Calculated properties

Ba2Mg17 (R-3m, rhombohedral), (01-12) face, top layer 2 Mg, then Ba and, on the other side, top layer Ba, then Mg by r²SCAN => average surface energy of the two slab faces 0.76 J/m², isotropic part of the mean tensile surface stress 0.1 N/m
Au2Gd2Sn (P4/mbm, tetragonal), (1 0 0) face, top layer Sn, then Au and, on the other side, top layer Au, then Gd by r²SCAN => average surface energy of the two slab faces 1.06 J/m², isotropic part of the mean tensile surface stress 1.8 N/m
tetragonal PdS, (1 0 0) face, top layer Pd, then 2 S and, on the other side, top layer 2 S, then 3 Pd by r²SCAN => average surface energy of the two slab faces 1.15 J/m², isotropic part of the mean tensile surface stress 0.4 N/m
CaCu5-type Co5La, (10-11) face, top layer Co, then Co and LaCo2 and, on the other side, top layer Co, then LaCo2 by r²SCAN => average surface energy of the two slab faces 1.76 J/m², isotropic part of the mean tensile surface stress 1.7 N/m
Al2Fe7 (P-3m1, trigonal), (0001) face, top layer Fe, then Fe and Fe and, on the other side, top layer Al, then Fe by r²SCAN => average surface energy of the two slab faces 2.49 J/m², isotropic part of the mean tensile surface stress 2.0 N/m
CrMo2O6V (R3, rhombohedral), (10-14) face, top layer half a plane of O, then 2 O and 2 Mo and, on the other side, top layer half a plane of O, then 2 O and CrV by r²SCAN+U => average surface energy of the two slab faces 1.74 J/m², isotropic part of the mean tensile surface stress 0.7 N/m
Ag3Co(CN)6 (P-31m), (0001) surface, ending in half a plane of Ag over 3 N by r²SCAN => average surface energy of the two slab faces 0.37 J/m², energy of filled surface states above the top of the valence band 0.15 eV, isotropic part of the mean tensile surface stress -0.6 N/m
ordered In0.75Al0.25N (Cm, monoclinic), (2 0 -1) face, top layer In, then N by r²SCAN => average surface energy of the two slab faces 1.95 J/m², isotropic part of the mean tensile surface stress 0.5 N/m
Ga5IrSc3 (P-62m, hexagonal), (10-11) face, top layer half a plane of Ga, then Sc by r²SCAN => average surface energy of the two slab faces 1.69 J/m², isotropic part of the mean tensile surface stress 0.6 N/m
Mn2Ge (P63/mmc), (10-10) surface, ending in MnGe over 2 Mn by r²SCAN => average surface energy of the two slab faces 1.26 J/m², isotropic part of the mean tensile surface stress 2.4 N/m
TiTa2C3 (Immm), (011) surface, ending in Ti over C and, on the other side, ending in C over Ta, C and Ta by r²SCAN => average surface energy of the two slab faces 3.17 J/m², isotropic part of the mean tensile surface stress 0.4 N/m
LaZn5 (P6/mmm), (10-10) surface, ending in LaZn over Zn and, on the other side, ending in Zn over 2 Zn by r²SCAN => average surface energy of the two slab faces 1.12 J/m², isotropic part of the mean tensile surface stress 1.4 N/m
BOS (P1, triclinic), (0 1 -1) face, top layer O, then O and 2 B and, on the other side, top layer 2 S, then 2 B by r²SCAN+rVV10 => average surface energy of the two slab faces 0.17 J/m², isotropic part of the mean tensile surface stress 0.0 N/m
Ca3IrIn3Sn2 (P-62m), (11-20) surface, ending in half a plane of In over 2 In and, on the other side, ending in half a plane of In over 2 Ca by r²SCAN => average surface energy of the two slab faces 0.83 J/m², isotropic part of the mean tensile surface stress 0.6 N/m
BaBi2OSr3 (I4mm, tetragonal), (1 0 7) face, top layer Bi, then Ba, Sr, O (out of SrO) and Sr and, on the other side, top layer Bi, then Sr (out of SrO) and Sr by r²SCAN+rVV10 => average surface energy of the two slab faces 0.78 J/m², isotropic part of the mean tensile surface stress 0.3 N/m
Ni3PtY4 (Pm, monoclinic), (1 0 0) face, top layer YNi, then YNi and Ni and, on the other side, top layer YPt, then YNi by r²SCAN => average surface energy of the two slab faces 1.23 J/m², isotropic part of the mean tensile surface stress 1.4 N/m
Ag2Ca5Ga (I4/mcm, tetragonal), (0 0 1) face, top layer Ga, then 2 Ca and, on the other side, top layer 2 Ca, then CaAg2 by r²SCAN => average surface energy of the two slab faces 0.69 J/m², isotropic part of the mean tensile surface stress -0.4 N/m
CsCl-type CdGd, (1 1 1) face, top layer Cd, then Gd and, on the other side, top layer Gd, then Cd by r²SCAN => average surface energy of the two slab faces 1.11 J/m², isotropic part of the mean tensile surface stress 0.7 N/m
Ge6Tc7U4 (Im-3m, cubic), (1 1 1) face, top layer 3 Ge, then U4Tc6 and, on the other side, top layer Tc, then 3 Ge by r²SCAN => average surface energy of the two slab faces 1.80 J/m², isotropic part of the mean tensile surface stress 1.2 N/m
Mn7N2Zn (P4/mmm, tetragonal), (1 0 1) face, top layer MnZn, then Mn2N and, on the other side, top layer Mn2N, then 2 Mn by r²SCAN => average surface energy of the two slab faces 1.73 J/m², isotropic part of the mean tensile surface stress 1.1 N/m
La3Pd5Si (Imma, orthorhombic), (0 1 1) face, top layer La, then 2 Pd and, on the other side, top layer LaSi, then LaPd2 by r²SCAN => average surface energy of the two slab faces 1.24 J/m², isotropic part of the mean tensile surface stress 1.4 N/m
AgAl3Sc3Si2 (P-62m, hexagonal), (10-10) face, top layer Al, then Si and, on the other side, top layer ScAgAl, then Al by r²SCAN => average surface energy of the two slab faces 1.35 J/m², isotropic part of the mean tensile surface stress 1.8 N/m
CaAu4Al8Si (P4mm), (103) surface, ending in Al over Al and Si and, on the other side, ending in Al over Al and Au by r²SCAN => average surface energy of the two slab faces 1.12 J/m², isotropic part of the mean tensile surface stress 0.1 N/m
Nb2Cr2C3 (C2/m), (100) surface, ending in C over Nb and, on the other side, ending in Nb over Cr by r²SCAN => average surface energy of the two slab faces 3.15 J/m², isotropic part of the mean tensile surface stress -0.3 N/m
Ge2Pd (Fm-3m, cubic), (1 0 0) face, top layer 2 Ge, then Pd and, on the other side, top layer Pd, then 2 Ge by r²SCAN => average surface energy of the two slab faces 0.81 J/m², isotropic part of the mean tensile surface stress 0.3 N/m
BaCa14Mg (Amm2, orthorhombic), (0 1 1) face, top layer 4 Ca, then Ca3Mg and, on the other side, top layer BaCa3, then 4 Ca by r²SCAN => average surface energy of the two slab faces 0.48 J/m², isotropic part of the mean tensile surface stress 0.1 N/m
Pb2Se5 (P1, triclinic), (1 0 0) face, top layer Se, then Pb and, on the other side, top layer 2 Se, then Se by r²SCAN+rVV10 => average surface energy of the two slab faces 0.43 J/m², isotropic part of the mean tensile surface stress 0.4 N/m
SiTa5 (Cmmm, orthorhombic), (1 1 0) face, top layer Si, then Ta and, on the other side, top layer Ta, then Ta and Ta by r²SCAN => average surface energy of the two slab faces 2.57 J/m², isotropic part of the mean tensile surface stress 3.3 N/m
B2Ir3Tm (P6/mmm, hexagonal), (10-10) face, top layer TmIr, then B and, on the other side, top layer B, then 2 Ir by r²SCAN => average surface energy of the two slab faces 2.30 J/m², isotropic part of the mean tensile surface stress 1.2 N/m
cubic perovskite BaNbO3 (Pm-3m), (111) surface, ending in Nb over BaO3 and, on the other side, ending in BaO3 over Nb by r²SCAN => average surface energy of the two slab faces 1.73 J/m², isotropic part of the mean tensile surface stress -1.6 N/m
NiSnTeO6 (P-31c), (0001) surface, ending in Sn over 3 O and, on the other side, ending in 3 O over NiTe by r²SCAN+U => average surface energy of the two slab faces 1.60 J/m², energy of filled surface states above the top of the valence band 0.38 eV, isotropic part of the mean tensile surface stress 0.8 N/m
Au4HfZn (C2/m, monoclinic), (0 0 1) face, top layer Zn, then Au and, on the other side, top layer Au, then Au and Hf by r²SCAN => average surface energy of the two slab faces 1.12 J/m², isotropic part of the mean tensile surface stress 0.7 N/m